Computed values

HSE06 hybrid DFT run on θ-Al2O3, Hf incorporated on the Al sublattice adjacent to N incorporated on the O sublattice finished: net spin moment (charge +2) = 0 μB, net spin moment (charge +1) = 1 μB, net spin moment (charge 0) = 0 μB, net spin moment (charge -1) = 1 μB, net spin moment (charge -2) = 0 μB
r2SCAN+rVV10 shifted to the HSE06 gap run on monoclinic Li2In2SiSe6 (Cc, monoclinic) finished: calculated onset above band gap = 0.26 eV, onset of direct absorption at 10 per μm = 3.52 eV, direct absorption at 589 nm = 0.00 per μm, efficiency of an ideal solar cell 0.5 μm thick by direct absorption = 8.1 %
DFT (PBEsol) run on AuInTe4 (C2/m), -3% biaxial strain in the (001) plane (remark: doubtful) finished: mean in-plane stress, positive in tension = -3.811 GPa
OFR2 run on orthorhombic Y4CSe2 (Cmmm, orthorhombic) finished: density of states within about 0.4 eV of the Fermi level = 0.580 states/eV per atom
r2SCAN meta-GGA run on cubic intermetallic GdRuGa3 (Pm-3m, cubic) finished: electrons per atom (filled shells, Ga 4s) = 1.0, band centre from the Fermi level (filled shells, Ga 4s) = -6.53 eV, electrons per atom (filled shells, Ga 4p) = 2.0, band centre from the Fermi level (filled shells, Ga 4p) = -3.13 eV
RPA@r2SCAN run on rhombohedral SrSnS2 (strontium tin sulfide) (R-3m, rhombohedral) (remark: doubtful: it includes the strain energy of another functional's geometry) finished: energy of formation = -1.46 eV per atom
r2SCAN+U+rVV10 run on CrRhCl6 (C2) finished: field gradient Vzz (Cr) = 0.51 ×10²¹ V/m², field gradient's asymmetry (Cr) = 0.08, quadrupole coupling size (Cr) = 1.86 MHz, highest NQR line (Cr) = 0.933 MHz, field gradient Vzz (Rh) = -0.159 ×10²¹ V/m², field gradient's asymmetry (Rh) = 0.77
r2SCAN meta-GGA run on SrCu4As2 (R-3m) finished: resistivity times mean free path along worst axis = 38.6 ×10⁻¹⁶ Ω m²